DFT results

compound	space group	functional	result
monoclinic CsZnPS4	#4	r2SCAN+rVV10	volume of the unit cell 723.0 Å³; number of atoms in the cell 28
monoclinic SnCu2SbBi2	#8	PBEsol	volume of the unit cell (12 atoms) 287.2 Å³
Ga4PAs2Sb	Pmm2	MS1	volume of the unit cell 189.7 Å³; number of formula units Z 1
tetragonal YMgAsO	#129	HSE06	volume of the unit cell (Z = 2) 146.3 Å³
TaTiWMo5	I4mm	PET-OMat-S (machine-learned potential)	volume of the unit cell 256.9 Å³; number of atoms in the cell 16
rocksalt ScSe	#225	rSCAN	volume of the unit cell 162.4 Å³; number of atoms in the cell 8
cubic TaMo3C4	#221	r2SCAN	volume of the unit cell 84.45 Å³; number of atoms in the cell 8
tetragonal NbRh3In2	#123	r2SCAN	volume of the unit cell (6 atoms) 97.28 Å³
orthorhombic TiW2	#67	LAK	volume of the unit cell 198.8 Å³; number of formula units Z 4
modified-fluorite RuO2	-	LDA	volume of the unit cell (12 atoms) 109.2 Å³
tetragonal HfZrIn6	#107	r2SCAN	volume of the unit cell 354.5 Å³; number of formula units Z 2
tetragonal CaYPd2	#123	PET-OMat-S (machine-learned potential)	volume of the unit cell 88.84 Å³; number of formula units Z 1
CaRu2P2	Fmmm	r2SCAN+SOC	volume of the unit cell (20 atoms) 322.9 Å³
V3O5	Cmcm	PBE	volume of the unit cell 357.8 Å³; number of formula units Z 4
zincblende AlN	-	AM05	volume of the unit cell 83.87 Å³; number of formula units Z 4; volume per atom 10.48 Å³
tetragonal CeCu2Si2	#139	MACE-MPA-0 (machine-learned potential)	volume of the unit cell (10 atoms) 165.1 Å³; volume per atom 16.51 Å³